First-principles data

compound & space group & functional & result \\
\hline
orthorhombic YO(NO₃) & Pmmn, No. 59 & r2SCAN+D4 & cell volume per atom 12 Å3/atom \\
trigonal Mo-Zn-Al compound Mo₂Zn₉Al₃ & P-3m1, No. 164 & PBEsol, at 300 K with vibrations & PBEsol volume at 300 K including vibrational effects 15.83 Å3/atom \\